First-principles data

NaAlSeS (Cc) | r2SCAN meta-GGA | hole mass (along b) 1.5 m_e | hole mass (at 3° from the normal to the bc plane) 1.7 m_e | hole mass (at 3° from c) 2.7 m_e
CsNd2Ag3Te5 (Cmcm) | r2SCAN+rVV10 | hole mass (along a) 0.19 m_e | hole mass (along c) 0.62 m_e | hole mass (along b) 1.3 m_e
UGaInBr$_6$ (P$\bar{3}$1c) | r2SCAN+U | hole mass (in the ab plane) 0.71 m_e | hole mass (along c) 1.5 m_e
BaOs2O8 (C2/m) | r2SCAN+rVV10 | hole mass (along b) 2.9 m_e | hole mass (at 21° from the normal to the ab plane) 25 m_e
Hf$_2$CrK$_2$S$_6$ (C2/m) | r2SCAN meta-GGA | hole mass (along b) 3.1 m_e | hole mass (along a) 4.6 m_e
SrBiNbO6 (P-31c) | r2SCAN meta-GGA | hole mass (in the ab plane) 7.4 m_e | hole mass (along c) 4.5 m_e
MoCrO$_4$ (Cmmm) | r2SCAN+U | hole mass (along b) 1.7 m_e | hole mass (along c) 2.0 m_e | hole mass (along a) 2.6 m_e
HgAsS$_2$ (C2) | r2SCAN+rVV10 | hole mass (along b) 0.46 m_e | hole mass (at 6° from [10−1]) 0.55 m_e | hole mass (at 27° from the normal to the ab plane) 1.4 m_e
MgCaBaTe$_3$ (Cmcm) | r2SCAN+rVV10 | hole mass (along c) 0.31 m_e | hole mass (along a) 1.3 m_e | hole mass (along b) 2.8 m_e
MnBe$_2$F$_6$ (C2/c) | r2SCAN+U | hole mass (at 6° from a) 4.7 m_e | hole mass (along b) 5.7 m_e | hole mass (at 6° from the normal to the ab plane) 19 m_e
KAuCO3 (Ibca) | r2SCAN meta-GGA | hole mass (along b) 0.46 m_e | hole mass (along a) 3.8 m_e | hole mass (along c) 29 m_e
C$_8$H$_5$ClN$_2$O$_6$ (P$\bar{1}$) | r2SCAN+rVV10 | hole mass (at 19° from the normal to the bc plane) 6.6 m_e | hole mass (at 18° from c) 18 m_e
K2CaNb2O7 (I4/mmm) | r2SCAN meta-GGA | hole mass (in the ab plane) 2.5 m_e
HfZrS6 (Pm) | r2SCAN+rVV10 | hole mass (along b) 0.44 m_e | hole mass (along a) 1.4 m_e | hole mass (normal to the ab plane) 4.6 m_e
MnCs$_4$As$_2$Cl$_{12}$ (R$\bar{3}$m) | r2SCAN+U+rVV10 | hole mass (in the ab plane) 1.4 m_e | hole mass (along c) 46 m_e
SrAg$_2$TlCl$_8$ (P2/m) | r2SCAN+rVV10 | hole mass (along b) 1.6 m_e | hole mass (at 10° from [101]) 7.2 m_e | hole mass (at 7° from [10−1]) 39 m_e
CrFeCoO$_4$ (P4$_1$22) | r2SCAN+U | hole mass (in the ab plane) 5.0 m_e | hole mass (along c) 18 m_e
copper metaphosphate (C2/c) | r2SCAN meta-GGA | hole mass (at 2° from the normal to the bc plane) 4.7 m_e | hole mass (along b) 26 m_e
LiCaGdSe3 (C2/m) | r2SCAN meta-GGA | hole mass (at 10° from [101]) 0.34 m_e | hole mass (at 24° from c) 1.5 m_e | hole mass (along b) 3.8 m_e
Ir$_2$YK$_3$O$_9$ (P6$_3$/mmc) | r2SCAN meta-GGA | hole mass (in the ab plane) 4.4 m_e | hole mass (along c) 1.3 m_e
C$_{20}$H$_{18}$B$_2$N$_2$O$_{12}$ (P$\bar{1}$) | r2SCAN+rVV10 | hole mass (at 19° from a) 13 m_e | hole mass (at 8° from [1−1−1]) 20 m_e
PuBr$_2$Cl$_2$ (Cmmm) | r2SCAN+rVV10 | hole mass (along b) 1.9 m_e | hole mass (along a) 7.5 m_e | hole mass (along c) 7.6 m_e
NpNiBaO$_6$ (C2) | r2SCAN+U | hole mass (at 20° from a) 4.0 m_e | hole mass (along b) 21 m_e | hole mass (at 20° from the normal to the ab plane) 24 m_e
C$_{14}$H$_{15}$BrO$_3$ (P2$_1$) | r2SCAN+rVV10 | hole mass (at 3° from a) 7.8 m_e | hole mass (along b) 8.4 m_e